Crystal & Space group & Functional & Energy above hull (E$_{hull}$) [meV atom⁻¹] & Calculated density [g cm⁻³] & Formation energy with SOC [eV per atom] \\
\hline
Tl2NiSnO6 & C2 & r2SCAN+U & 52 & 9.25 & -1.203 \\
Fr2LiTaS4 & Fddd & r2SCAN+rVV10 & 0.0 & 4.90 & -1.460 \\